Simulation summary

- Hf₄C₂O (C2/m, monoclinic), (101) face: r²SCAN specific surface energy 2.07 J/m²
- Sn₂In₃RhLa₃ (P6̄2m, hexagonal), (101̄0) face, 19.9 Å film: rev-vdW-DF2 (remark: doubtful: it includes the strain energy of another functional's geometry) specific surface energy 0.87 J/m²
- Mn₃Ti₂Zr (R3m, rhombohedral), (101̄7) face: r²SCAN specific surface energy 1.99 J/m²
- AlSr₃O₄F (I4/mcm, tetragonal), (111) face: r²SCAN specific surface energy 1.06 J/m²
- Ir₂CeSi (I4₁/amd, tetragonal), (103) face, Ce-terminated, with Ir, Ce and Si beneath: r²SCAN specific surface energy 1.88 J/m²
- Ti₂In₃ScSe₁₀ (C2/m, monoclinic), (021) face: r2SCAN+rVV10 specific surface energy 0.46 J/m²
- GaAlN2 (Pna21), (010) surface, 15.7 Å film: LDA (remark: doubtful: it includes the strain energy of another functional's geometry) specific surface energy 2.37 J/m²
- Bi₃Pt₂ (R3̄, rhombohedral), (112̄0) face: r²SCAN specific surface energy 0.67 J/m²
- Gd₄GeO₈ (Pnma, orthorhombic), (010) face, terminated by a half layer of O, with a half layer of Gd, a half layer of Gd, a half layer of O and O beneath: r²SCAN specific surface energy 1.20 J/m²
- NbOBr₂F (Imm2, orthorhombic), (010) face: r2SCAN+rVV10 specific surface energy 0.10 J/m²
- Ga₃PtBa (I4mm, tetragonal), (100) face, 11.2 Å film: HSE06 (remark: doubtful: it includes the strain energy of another functional's geometry) specific surface energy 0.84 J/m²
- Cs₂GeCl₂F₂ (Pnma, orthorhombic), (001) face: r2SCAN+rVV10 specific surface energy 0.28 J/m²
- ZnCdSi₂As₄ (I4̄, tetragonal), (100) face, As-terminated, with As and CdZnSi₂ beneath: r²SCAN specific surface energy 0.77 J/m²
- InF3 (R-3c), (02-21) surface: r²SCAN specific surface energy 0.78 J/m²
- Mo₂Hg₂O₇ (P1̄, triclinic), (101̄) face: r²SCAN specific surface energy 0.26 J/m²
- Co₃Fe₂ (R3̄m, rhombohedral), (0001) face, 4.0 Å film: PBEsol specific surface energy 3.00 J/m²
- Al₃CuAg (I4mm, tetragonal), (110) face, 11.9 Å film: PBEsol specific surface energy 1.26 J/m²
- Al₂Zn₂Y₃Si₄ (P6₃/mmc, hexagonal), (101̄4) face: r²SCAN specific surface energy 1.30 J/m²
- Pd₂Te (Pnma, orthorhombic), (001) face: r²SCAN specific surface energy 0.54 J/m²
- Heusler MnNi₂Sb (Fm3̄m, cubic), (110) face, MnNi2Sb-terminated, with MnNi2Sb beneath: r²SCAN specific surface energy 1.03 J/m²
- Ti₂Si (I4/mcm, tetragonal), (100) face, Ti-terminated, with Si beneath: r²SCAN specific surface energy 2.86 J/m²
- TbRbSe₂ (R3̄m, rhombohedral), (0001) face, terminated by a half layer of Rb, with Se beneath: r2SCAN+rVV10 (remark: The ionisation energy lies outside the usual range, so it may be wrong) specific surface energy 0.59 J/m²
- chalcopyrite BeGeAs₂, (100) face: r2SCAN+rVV10 specific surface energy 1.13 J/m²
- NiNb₅ (Cmmm, orthorhombic), (100) face, 9.1 Å film: r²SCAN specific surface energy 2.23 J/m²